First-principles data

compound  symmetry  case  method  remark  result
Pd3Al  P4/mbm  -  r2SCAN  -  formation energy per atom -0.6 eV per atom
AsBO3  No. 14  -  r2SCAN+rVV10  -  bulk modulus K 26 GPa
C4Nb3Sc2  No. 12  -  r2SCAN  metallic, and in good metals electrons carry most of the heat  Pugh's ductility index (B/G) 1.44; longitudinal acoustic velocity 8.05 km/s; sound velocity v_T (shear mode) 4.83 km/s; average speed of sound 5.35 km/s; θ_D 678 K; lower limit of lattice thermal conductivity 1.8 W/m·K
Ag3NbO4  No. 31  -  r2SCAN shifted to the HSE06 gap  -  calculated onset–gap separation (E_onset − E_gap) 0.86 eV; absorption threshold for vertical transitions at α = 10 μm⁻¹ 3.92 eV; α at 589 nm (direct transitions only) 0.00 per μm; η_max of an ideal 0.5 μm thick solar cell (direct transitions only) 3.1 %
CuGaO2  No. 33  p-type conduction  r2SCAN with spin–orbit coupling  The undoped crystal's own electrons and holes change the coefficient by 10 μV/K or more up to 10²⁰ per cm³ at 600 K and up to 10²¹ at 900 K, and the second set's often at heavier doping and lower temperature too. Those values, of which some even have their sign reversed, hang on the gap, and on giving electrons and holes the same relaxation time. r2SCAN usually makes a gap too narrow. HSE06 gives these bands a gap of 1.53 eV; The holes are so heavy that they may hop rather than move in bands, which the calculation assumes  maximum PF/τ at 300 K 7.0 ×10¹⁰ W/(m K² s); maximum PF/τ at 600 K 7.9 ×10¹⁰ W/(m K² s); maximum PF/τ at 900 K 5.8 ×10¹⁰ W/(m K² s)
Cl6NaNiRh  No. 163  -  r2SCAN+U  -  asymptotic Curie temperature 0.37 K
CaF6RbSc  No. 74  -  r2SCAN  -  energy offset between the first and second valence bands 0.00 eV
Ba3IrO6Zn  No. 15  -  r2SCAN  -  electron DOS mass m_de 5.1 m₀; conduction band effective density of states N_c at 300 K 2.9e+20 cm^-3; separation between the lowest conduction band and the next one of the same spin 0.00 eV; energy of the opposite-spin conduction band minimum above the CBM 2.15 eV; hole effective mass 2.8 m₀; hole DOS mass m_dh 2.1 m₀
YAlSi  P-6m2  -  r2SCAN  -  N(E_F) 0.12 per eV per atom
Cs2Cd3ScF12  R-3m  -  HSE06  -  calculated electronic band gap 0.0 eV
AlP4Ti3  No. 6  -  r2SCAN+rVV10  -  ρ 3.71 g/cc; E_hull (compound itself excluded from the hull) 70 meV atom⁻¹; cohesive energy per atom 5.20 eV per atom; density of states at the Fermi energy 0.33 per eV per atom
Mo3Nb4Ru  No. 47  -  r2SCAN  -  mean atomic volume 16 A^3/atom
Al2Cl8V  No. 15  -  r2SCAN+U+rVV10  -  mean atomic volume 25 A^3/atom
C4MoTi6V  No. 160  neutral vacant Ti site (Va(Ti)) (site 1 of 2), 24-atom cell, from the pure elements  r2SCAN  -  defect formation enthalpy ΔH_f 4.2 eV
A15 SbV3  -  -  SevenNet-0 (machine-learned potential)  -  formation energy per atom -0.1 eV per atom
O3SnSr  No. 63  -  PBEsol  without LO-TO splitting  maximum zone-center phonon frequency (no LO-TO splitting) 654 cm-1
Ag2YZn10  No. 69  -  r2SCAN  -  orbital-resolved DOS at E_F for Y 4d (eV⁻¹ per Y atom) 1.33; orbital-resolved DOS at E_F for Ag 4d (eV⁻¹ per Ag atom) 0.060; orbital-resolved DOS at E_F for Zn 3d (eV⁻¹ per Zn atom) 0.008
YPt3/AlSb (001)  -  -  r2SCAN  -  γ_int -0.48 J m-2
NaIF6  R-3  -  HSE06  doubtful: it relaxed to a cell whose proportions differ from the given one's by over 8%  mean atomic volume 19 A^3/atom
CdGe2MgO4  No. 25  -  r2SCAN+rVV10  doubtful  average electron effective mass 1.21 m₀
Al3As3In4Sb4  No. 44  -  PBEsol  -  mean atomic volume 29 A^3/atom
Mn8SiZr3  No. 8  -  r2SCAN  -  main component V_zz of the EFG tensor at Si -2.16 ×10²¹ V/m²; EFG asymmetry (Si) 0.80
AuPd  -  (100) slab, about 9 Å thick ({0001} on the underlying hexagonal axes)  r2SCAN  -  calculated electronic band gap 0.0 eV
ordered Zr0.25Ti0.75  No. 25  -  r2SCAN  -  average QTAIM atomic volume of Zr 22.9 Å^3; average QTAIM atomic volume of Ti 17.6 Å^3